Computed values

We ran MS-B86bl on AlPbZnZr (No. 47) and found that its unit-cell volume (Z = 1) is 78.29 Å³ and its volume per atom is 19.57 Å³.

When ZnSiO3 (C2/m) is calculated with vdW-DF2, the unit-cell volume is 206.9 Å³, the number of formula units Z is 4 and the volume per atom is 10.34 Å³.

When Ti₂SrPbO₆ (No. 123) is calculated with CHGNet 0.3.0 (machine-learned potential), the unit-cell volume is 124.1 Å³ and the number of atoms in the cell is 10.

When Fe₆MnGe₆ (No. 191) is calculated with PET-OMat-S (machine-learned potential), the unit-cell volume (Z = 1) is 174.6 Å³ and the volume per atom is 13.43 Å³.

We ran PET-OMat-S (machine-learned potential) on Al₆Zn₂Fe (No. 189) and found that its unit-cell volume is 136.2 Å³ and its number of atoms in the cell is 9.

We ran GFN1-xTB (tight binding) on InB₆As₇ (No. 146) and found that its unit-cell volume (hexagonal axes, Z = 3) is 606.6 Å³.

We ran HSE06+D3 on Al₂Ag₂Se₃S (No. 5) and found that its unit-cell volume is 364.6 Å³ and its number of formula units Z is 2.

We ran PET-OMat-S (machine-learned potential) on Ga₂Ir₄Sr₄SiGe (No. 107) and found that its unit-cell volume is 571.0 Å³ and its number of atoms in the cell is 24.

When ThOHI (No. 166) is calculated with r2SCAN+D4, the unit-cell volume (hexagonal axes, Z = 6) is 480.2 Å³.

We ran rev-vdW-DF2 on WSeTe (P63mc) and found that its unit-cell volume (Z = 2) is 137.2 Å³.

We ran DFT (PBEsol) on Cd₃Mg₂Te₅ (No. 160) and found that its unit-cell volume (hexagonal axes) is 1015 Å³ and its number of formula units Z is 3.

We ran r2SCAN+U on Mn₄Ni₂Zn₃O₁₂ (No. 15) and found that its unit-cell volume is 869.4 Å³ and its number of atoms in the cell is 84.

We ran r2SCAN meta-GGA on Ba6Au3Sn (P21/m) and found that its unit-cell volume is 857.0 Å³ and its number of formula units Z is 2.

When PbSn₃Pd₈Ge₄ (No. 8) is calculated with DFT-LDA, the unit-cell volume is 550.3 Å³ and the number of atoms in the cell is 32.

When MoNbS₃Se (No. 156) is calculated with PBE+D3(BJ), the unit-cell volume (6 atoms) is 111.3 Å³.

When Zn₂RhLa (No. 63) is calculated with DFT (PBE), the unit-cell volume (Z = 4) is 319.0 Å³.

We ran rev-vdW-DF2 on half-Heusler SnAuSc and found that its unit-cell volume is 274.4 Å³ and its number of formula units Z is 4.

We ran PET-OMat-S (machine-learned potential) on CuLi₂NaS₂ (No. 187) and found that its unit-cell volume (Z = 1) is 94.23 Å³ and its volume per atom is 15.70 Å³.

When Sn4SiGe3 (Cm) is calculated with PET-OMAD-S (machine-learned potential), the unit-cell volume is 449.6 Å³, the number of formula units Z is 2 and the volume per atom is 28.10 Å³.

When BaSc2Mg (Fm-3m) is calculated with vdW-DF3-opt2, the unit-cell volume (16 atoms) is 453.9 Å³.

We ran OFR2 on PbGaCa (No. 194) and found that its unit-cell volume (Z = 4) is 310.4 Å³.

We ran r2SCAN meta-GGA on indium vanadate (No. 63) and found that its unit-cell volume is 325.4 Å³ and its number of atoms in the cell is 24.

When Li3PS2Se2 (P21) is calculated with DFT (PBE), the unit-cell volume (16 atoms) is 349.4 Å³.

We ran r2SCAN meta-GGA on PdV₆Si (No. 200) and found that its unit-cell volume (8 atoms) is 106.2 Å³.

When strontium thioaluminate (No. 21) is calculated with r2SCAN+rVV10, the unit-cell volume (14 atoms) is 326.9 Å³.

We ran PET-OMat-S (machine-learned potential) on AuSrAs (No. 194) and found that its unit-cell volume is 153.1 Å³ and its number of atoms in the cell is 6.

We ran DFT (PBEsol) on CrKRb₂I₆ (No. 164) and found that its unit-cell volume (Z = 1) is 462.6 Å³.

We ran DFT (PBEsol) on CuTi₂ (No. 11) and found that its unit-cell volume (Z = 2) is 87.97 Å³.

When ZnYPO (No. 166) is calculated with MACE-MPA-0 (machine-learned potential), the unit-cell volume (hexagonal axes, Z = 6) is 406.5 Å³.

We ran r2SCAN meta-GGA on Au₃Co₂Nb₃ (No. 99) and found that its unit-cell volume is 127.2 Å³ and its number of atoms in the cell is 8.

We ran DFT-LDA on Ag₅Sr (No. 191) and found that its unit-cell volume (Z = 1) is 119.7 Å³.

We ran DFT (PBEsol) on SnZr₆Ag (No. 187) and found that its unit-cell volume (Z = 1) is 168.7 Å³.